compound	method	remark	unit cell volume (8 atoms) [Å³]	volume per atom [Å³]
zinc-blende AlSb	PBEsol	doubtful	234.8	29.35